When cubic aluminum (Im-3m, no. 229) is calculated with PET-OMat-S (machine-learned potential), the unit cell volume is 34.23 Å³ and the number of atoms in the cell is 2. We ran r2SCAN on monoclinic VMgCuCaSe4 (P2_1/m, no. 11) and found that its unit cell volume is 355.0 Å³ and its number of atoms in the cell is 16.